{"compound": "monoclinic Tm4O4(BO3)Cl", "space_group": "P2_1/c", "system": "Eu_{Tm} center, Wyck. 4e, frac. coords [0.32, 0.61, 0.78]", "method": "r2SCAN with HSE06 band edges", "remark": "4f levels left out", "transition level above valence band (+1/0) [eV]": 0.68, "transition level below conduction band (+1/0) [eV]": 5.86, "transition level above valence band (0/-1) [eV]": 3.61, "transition level below conduction band (0/-1) [eV]": 2.92, "transition level above valence band (-1/-2) [eV]": 6.16, "transition level below conduction band (-1/-2) [eV]": 0.38}